Calculated properties

YScMn2CSi2 [Cm] by PET-OMat-S (machine-learned potential) -> unit-cell volume (Z = 2) 209.5 Å³, volume per atom 14.96 Å³
CsIrGe [#129] by DFT (PBE) -> unit-cell volume 223.8 Å³, number of atoms in the cell 6, volume per atom 37.30 Å³